Computed values

r2SCAN+rVV10 with HSE06 band edges predicts that Ni on Mg's site in MgCd3Se4 (P-43m) has a trap level Et − Ev (1+/0) of 0.36 eV, a trap depth Ec − Et (1+/0) of 1.68 eV, a trap level Et − Ev (0/1−) of 1.99 eV and a trap depth Ec − Et (0/1−) of 0.05 eV. r²SCAN gives Ni2FeGe (nickel iron germanide) (P4/mmm) an ε1 at 633 nm of -7.0 and an imaginary part of the dielectric constant at a wavelength of 633 nm of 37.